First-principles data

Within r²SCAN, Rh5MoSc2B2 (#127) is found to have a mean Bader basin volume (Sc) of 10.0 Å³, a mean Bader basin volume (Mo) of 14.8 Å³, a mean Bader basin volume (Rh) of 17.2 Å³ and a mean Bader basin volume (B) of 7.4 Å³.
A (010) slab of Tl3Fr2I5 (#12) (5.1 Å film) was studied in r2SCAN+D3(BJ)-ATM, where its surface electron affinity equals 1.70 eV.